DFT results

| compound | space group | theory | remark | magnetic moment per formula unit [μB] |
|---|---|---|---|---|
| TaSiAs | Pnma | DFT-r2SCAN | - | 0.00 |
| HfTaMn2 | Fm-3m | DFT-r2SCAN | another spin order may be lower | 0.56 |
| KMo2Mn2O10 | C2/m | DFT-r2SCAN | another spin order may be lower | 7.01 |
| Nb2NiPd9 | I4/mmm | DFT-PBEsol | - | 0.00 |
| YOI (yttrium oxide iodide) | Pnma | r2SCAN+rVV10 | - | 0.00 |
| Mg4PoSe3 | P-6m2 | DFT-r2SCAN | - | 0.00 |
| YBi3O6 | Ia-3 | DFT-r2SCAN | - | 0.00 |
| Sc3Mn3Ge2Si | P-62m | DFT-r2SCAN | - | 0.00 |
| RbLiCl2 | Cmcm | DFT-r2SCAN | - | 0.00 |
| C2CuN2Se2 | C2/m | r2SCAN+D4 | another spin order may be lower | 0.66 |
| Sc2HfSe4 | Cmmm | DFT-PBEsol | - | 0.00 |
| ScVO3 | R3c | r2SCAN-L | another spin order may be lower | 2.0 |
| LiBe2MoO4 | R-3m | r2SCAN+U | - | 3.00 |
| HfTa5Mo6 | Immm | DFT-r2SCAN | - | 0.00 |
| CsSm2AgSe4 | Cmcm | DFT-r2SCAN | 4f moments left out | 0.00 |
| AlVO4 (aluminium orthovanadate) | Cmcm | DFT-r2SCAN | - | 0.00 |